Within r2SCAN with HSE06 band edges, Cu at an interstitial site in t-O2Zr (remark: further charges may be stable) is found to have an unpaired electron number in the q = +3 state of 0.00, an unpaired electron number in the q = +2 state of 1, an unpaired electron number in the q = +1 state of 0.00 and an unpaired electron number in the q = -1 state of 0.00. Within DFT-LDA, P incorporated on the Te sublattice in ordered Mg0.75Hg0.25Te in P-43m, No. 215 (1 in 16) (remark: doubtful: it includes the strain energy of another functional's geometry) is found to have a substitution energy E_sub of 1.7 eV. C3H4ON2S in P-1, No. 2 was studied in r2SCAN+rVV10, where its average volume of carbon atoms by Bader partitioning equals 6.7 Å3, its average volume of hydrogen atoms by Bader partitioning equals 4.1 Å3, its average volume of oxygen atoms by Bader partitioning equals 16.4 Å3, its average volume of nitrogen atoms by Bader partitioning equals 13.0 Å3 and its average volume of sulfur atoms by Bader partitioning equals 29.7 Å3. Within r2SCAN meta-GGA, the V-W-Ir compound V5W2Ir in I4/mmm, No. 139 is found to have a calculated band gap with SOC of 0.00 eV. Within r2SCAN+rVV10, AgBiPtTe3 in Pnma is found to have a D(E_F) with spin-orbit interaction of 0.22 per eV per atom. Y2MnFe3Al4C2 in Fmmm was studied in AM05, where its density of states within about 0.4 eV of the Fermi energy equals 0.637 states/eV per atom. Ba2BeP2 in Ibam was studied in r2SCAN+rVV10 shifted to the HSE06 gap, where its calculated offset of the absorption onset above the band gap equals 0.11 eV, its absorption threshold for vertical transitions at α = 10 μm⁻¹ equals 2.25 eV, its direct contribution to the absorption coefficient at 589 nm equals 6.4 per μm and its ideal solar cell efficiency η (thickness L = 0.5 μm, direct absorption) equals 28.0 %. Within r2SCAN meta-GGA, a neutral vacant K site in cesium potassium gold antimonide CsK2Au3Sb2 in R-3m, No. 166 (32-atom cell, from the pure elements) (remark: doubtful) is found to have a defect formation enthalpy ΔH_f of 1.8 eV. a-Nb22.1La9O68.8 was studied in r2SCAN+rVV10 (remark: a learned potential made the glass; this method failed its lab check; its conductivities tend to be low), where its k_AF (T = 600 K) equals 0.868 W m-1 K-1. Within r2SCAN+rVV10, Ga2TeSe2 in Cc is found to have a modulus of rigidity (G) of 22.6 GPa, a modulus of elasticity in tension of 55.6 GPa, a Poisson's ratio σ of 0.23, a volumetric mass density of 5.23 g/cm3, a bulk modulus −V(∂P/∂V) of 33.0 GPa and a universal anisotropy index A^U of 0.67. Within r2SCAN meta-GGA, GdTc2P2 in I4/mmm is found to have a magnetisation μ_0M of 1.01 T and a DOS spin polarization at E_F of -4 %. Ge3SSe3Y8 in R-3m, No. 166 was studied in r2SCAN+rVV10, where its average volume per atom equals 25 Å^3/atom.